DFT results

Sc4CuC2S [#187] by PET-OMat-S (machine-learned potential) → volume of the conventional unit cell (8 atoms) 125.8 Å³
Yb2Au3Al5 [Cmc21] by DFT (r2SCAN) → volume of the unit cell (40 atoms) 752.0 Å³, volume per atom 18.80 Å³